Computed values

With DFT-PBEsol, we obtain for Pd$_7$AuIn$_4$ [P-6m2] (using the Ni$_7$AuIn$_4$ cell parameters) an optical reflectivity at a wavelength of 589 nm of 66.62 %, a n(589 nm) of 1.535, an extinction coefficient κ (λ = 589 nm) of 3.459, a n(193 nm) of 1.804 and an extinction coefficient κ (λ = 193 nm) of 1.408.